Hf3PtSe8 [P-3m1]
functional: BEEF-vdW
unit-cell volume: 323.4 Å³
number of formula units Z: 1

Ca<sub>2</sub>TaTiO<sub>6</sub> (calcium tantalum titanium oxide) [No. 225]
functional: DFT-PBEsol
cell volume V (Z = 4): 481.8 Å³

Ti<sub>3</sub>Se<sub>2</sub> (titanium selenide) [No. 139]
functional: rVV10
cell volume V: 192.2 Å³
number of atoms in the cell: 10

Ba4La2Ni3O10 [Fmmm]
functional: r2SCAN+U
unit cell volume (Z = 4): 1221 Å³